Computed values

At the r2SCAN+rVV10 level, tetragonal BiOBr (P4/nmm) shows a vibrational entropy (50 K) of 16.2 J/(mol K), a vibrational entropy (100 K) of 42.0 J/(mol K), a vibrational entropy (200 K) of 79.5 J/(mol K), a vibrational entropy (298 K) of 105.6 J/(mol K), a vibrational entropy (600 K) of 155.1 J/(mol K) and a vibrational entropy (1000 K) of 192.6 J/(mol K).

According to r2SCAN+rVV10, Ba1 Bi1 Mg2 Sb1 (P3m1) has a vibrational entropy (50 K) of 33.0 J/(mol K), a vibrational entropy (100 K) of 83.5 J/(mol K), a vibrational entropy (200 K) of 155.5 J/(mol K), a vibrational entropy (298 K) of 202.0 J/(mol K), a vibrational entropy (600 K) of 287.0 J/(mol K) and a vibrational entropy (1000 K) of 350.5 J/(mol K).